Crystal & Space group & Case & Method & Result \\
\hline
TlSnSbSe3 & P-1 & - & HSE06 & theoretical bandgap energy 0.86 eV \\
Zn2STe & P3m1 & at 2 gigapascals & PET-OMat-S+D3(BJ) (machine-learned potential) & lattice thermal conductivity (κxx + κyy + κzz)/3 at 300 K 6.683 W/m-K; phonon thermal conductivity perpendicular to the c-axis at 300 K 7.207 W/m-K; κph ∥ c at 300 K 5.633 W/m-K; κl,avg (300 K, no isotope scattering) 6.873 W/m-K \\